## Pm-3m TbMg(100) on C2/m In2Ge2O7(110)
r²SCAN+rVV10 results
shortest distance across: 2.05 Å
interface dipole: -1.78 eV

## YSb (100) [Fm-3m]/BAsO4 (100) [I-4] stack
r²SCAN+rVV10 results
shortest distance across: 2.40 Å
interface dipole: -0.77 eV